Computed values

compound	symmetry	case	method	remark	E_f [eV]
GaSe2	P-1	neutral V_Se, Se-rich	r2SCAN+D4	-	0.87
AgAu9In2	P4/mmm	neutral In vacancy, In-rich	DFT (r2SCAN)	-	0.73
Ga6P2AsSb3	P1	neutral V_Ga (site 1 of 6), 24-site supercell, all Δμ = 0 relative to the elemental phases	WC	doubtful: it includes the strain energy of another functional's geometry	2.65
Zr2TiMo3N6	P312	neutral Zr_Mo (site 3 of 3), 36-site supercell, all Δμ = 0 relative to the elemental phases	OFR2	doubtful: it includes the strain energy of another functional's geometry	-1.06
K2PbSSe	P-1	neutral S_Se, 30-site supercell, all Δμ = 0 relative to the elemental phases	DFT (LDA)	doubtful: it includes the strain energy of another functional's geometry	-0.09
Y5Ge4	Cmce	neutral V_Ge, 8d site (0.2, 0, 0), Ge-rich conditions	DFT (r2SCAN)	-	2.41
Pt2Ni6Ge3Si5	Pm	neutral V_Ni (site 5 of 6), 32-site supercell, all Δμ = 0 relative to the elemental phases	r2SCAN+rVV10	-	1.70
Ti9ZnIn2	P4/mmm	neutral V_In, 24-site supercell, all Δμ = 0 relative to the elemental phases	PET-OMAD-S (machine-learned potential)	-	3.06
Ga4PAs2Sb	Amm2	neutral As_P, 32-site supercell, all Δμ = 0 relative to the elemental phases	AM05	doubtful: it includes the strain energy of another functional's geometry	0.01
LuScTa2O8	P2	neutral Ta vacancy (site 1 of 2), 24-atom cell, from the pure elements	MACE-MPA-0+D3(BJ) (machine-learned potential)	-	15.82
In4TeSe2S	Pm	neutral In_Te (site 1 of 2), 32-site supercell, all Δμ = 0 relative to the elemental phases	DFT (LDA)	doubtful: it includes the strain energy of another functional's geometry	1.89
MoCr2	P63/mmc	neutral C interstitial, 36-atom cell, Cr-rich	BEEF-vdW	doubtful: it includes the strain energy of another functional's geometry	0.56